DFT results

ZrI2 in Pmn21 | r2SCAN+rVV10 | G 15.6 GPa | modulus of elasticity 39.2 GPa | transverse contraction ratio 0.26 | calculated density 5.94 g/cc | B 23.3 GPa | universal anisotropy 5.8
a-CoSiB (atomic ratio Co:Si:B = 56:9:35) | r2SCAN (remark: a learned potential made the glass) | mass density (ρ) 7.362 g/cc | CN_avg 11.38 | average bond length 2.308 Å | per-atom formation energy -0.084 eV/atom
Fd-3m MgAl2O4(100) on R-3m LiCoO2(10-14) | r2SCAN+rVV10 | d_min (film–substrate) 1.78 Å
TaMo3 in #223, (211) surface | r2SCAN | workfunction 4.24 eV
Ta(110) on Al-ended LiAlO2(101) (γ-LiAlO2 structure) | r2SCAN+rVV10 (remark: this method failed a lab check: a work of adhesion's change between two substrates) | work of separation W_sep 2.24 J/m2 | effective work of adhesion min(W_sep, 2γ_metal) 2.24 J/m2 | contact angle 102 °
Cr5Fe3 in #65 | r2SCAN | (ρλ)_max (worst transport axis) 121 ×10⁻¹⁶ Ω m²
BiPd2F8 in #12 | r2SCAN+rVV10 | max. atomic-sphere spin moment m_s 0.30 μB
BaHg2 in #74 | r2SCAN | D(E) averaged from about 0.2 eV below to about 0.2 eV above E_F 0.731 states/eV per atom